Simulation summary

[r²SCAN+DMFT on the frontier bands at 600 K] AlNi2O4 (Fd-3m, #227), bands: r2scan, kelvin: 600: instantaneous local moment along one axis by DMFT on the frontier bands = 1.77 μB